Task: estimate the HSE result for α-silver orthovanadate.
Answer: cell volume V 493.1 Å³ and number of atoms in the cell 32